1. LiNbO2 (P63/mmc): r2SCAN large-polaron binding energy for holes 54 meV, electron polaron binding energy (Fröhlich model) 104 meV
2. ordered In1.5Al0.5O3 (No. 148): r2SCAN large-polaron binding energy for holes 351 meV, electron polaron binding energy (Fröhlich model) 79 meV